Computed values

When trigonal magnesium beryllium nitride MgBe2N2 [P-3m1] is calculated with a calculation of effective masses (r2SCAN on HSE06's structure, without spin-orbit coupling), the m_h* along the lightest direction is 1.02 m_0, the highest hole effective mass in any crystal direction is 2.89 m_0, the vertical energy spacing from the valence band edge to the next band below is 0.00 eV, the smallest splitting between the lowest and next conduction bands near the conduction band minimum is 2.06 eV and the minimum VB1–VB2 splitting over states near the VBM is 0.00 eV.

We ran a calculation of effective masses (r2SCAN on HSE06's structure, without spin-orbit coupling) on trigonal LuCu4Se2I3 [P3m1] and found that its m_h* along the lightest direction is 0.947 m_0, its highest hole effective mass in any crystal direction is 18.826 m_0 and its vertical energy spacing from the valence band edge to the next band below is 0.00 eV.